Simulation summary

compound & space group & theory & computed min. direct gap [eV] \\
\hline
ordered In$_{0.25}$Al$_{0.75}$P & #31 & DFT-HSE06 & 2.59 \\